Calculated properties

Crystal & Symmetry & System & Method & Remark & Result \\
\hline
AgCuIn2S4 & I-42m & electrons & r2SCAN + spin-orbit coupling & The undoped crystal's own electrons and holes change the coefficient by 10 μV/K or more up to 10¹⁸ per cm³ at 600 K and up to 10¹⁹ at 900 K, and the second set's often at heavier doping and lower temperature too. Those values hang on the gap, and on giving electrons and holes the same relaxation time. r2SCAN usually makes a gap too narrow. HSE06 gives these bands a gap of 1.09 eV & maximum S²σ/τ at 900 K for abs(S) ≥ 100 μV/K 6.2 ×10¹⁰ W/(m K² s) \\
Al$_{2}$SrGe$_{2}$ & P$\bar{3}$m1 & - & DFT (r2SCAN) & - & ρλ along the worst axis 610 ×10⁻¹⁶ Ω m² \\
MnMoTa$_{4}$ & P4/mmm & gap: HSE06 & Meep, on r2SCAN & - & mask-induced best-focus difference between two pitches 9.4 nm; contrast of the reticle's dense line/space pattern 90.6 % \\
AlCoHf & P$\bar{6}$2m & - & DFT (r2SCAN) & - & average imaginary part of the interband relative permittivity (800–2500 nm) 23 \\
Bi$_{2}$SnMg$_{4}$Ca & R$\bar{3}$m & temperature: 900, bands: hse06, carriers: electrons, doping: 19 & phonons at Γ and the response to a field (r2SCAN) & - & static dielectric constant used in AMSET 18.8; effective polar optical phonon energy 25 meV \\
Fe$_{7}$Mn & Im$\bar{3}$m & - & r2SCAN+DMFT at 600 K with a fixed double counting & - & DMFT magnetic-ion character of the band-edge states (lesser of the two edge values, 0 if there is no gap or a broad band defines it) 0.00 % \\
MnSc3Se6 & R-3 & - & DFT (r2SCAN) & - & Curie temperature 73 K; mean-field estimate of the ordering temperature 99 K; Θ$_{CW}$ 83 K; magnon bandwidth W 28 meV; spin-wave stiffness constant D 88 meV Å²; exchange stiffness A 0.59 pJ/m \\
Cu$_{6}$LuO$_{8}$Br & Fm$\bar{3}$m & - & DFT (r2SCAN) & - & reflectance at 450 nm 28 %; reflectance at 550 nm 26 %; reflectance at 633 nm 30 %; reflectance at 650 nm 30 % \\
(11$\bar{2}$0) Pd$_{2}$AsTe surface & P$\bar{6}$m2 & 6.0 Å thick film & hybrid DFT (HSE06) & doubtful: it includes the strain energy of another functional's geometry & surface formation energy 0.52 J m⁻² \\
beta-B$_{2}$O$_{3}$ & - & evaluated at temperature T = 600 K & DFT (r2SCAN) & - & upper cut-off frequency enclosing 50% of the integrated spectral thermal conductivity κ(ω) for 100 nm grains 240 cm-1; upper cut-off frequency enclosing 90% of the integrated spectral thermal conductivity κ(ω) for 100 nm grains 582 cm-1 \\
Be2GeSiAs4 & I-4 & - & HSE06 + spin-orbit coupling & - & intrinsic a-axis conductivity normalised by the relaxation time τ at 600 K 4.5e-05 ×10¹⁸ per Ω m s; intrinsic a-axis conductivity normalised by the relaxation time τ at 900 K 0.0038 ×10¹⁸ per Ω m s; σ$_{c}$/τ (undoped, 600 K) 3.6e-05 ×10¹⁸ per Ω m s; σ$_{c}$/τ (undoped, 900 K) 0.0031 ×10¹⁸ per Ω m s \\
K$_{2}$Mo$_{2}$O$_{5}$(C$_{2}$O$_{4}$)$_{2}$·2H$_{2}$O & P2$_{1}$/c & - & r2SCAN+U+rVV10 shifted to the HSE06 gap & - & direct optical absorption onset E$_{onset}$ at 1 μm⁻¹ 4.16 eV; computed onset energy in excess of the band gap E$_{g}$ 0.01 eV; direct optical absorption onset E$_{onset}$ at 10 μm⁻¹ 4.66 eV; absorption coefficient at 589 nm from direct transitions 0.00 per μm; ideal solar cell efficiency for a 0.5 μm thick absorber with direct absorption only 0.0 % \\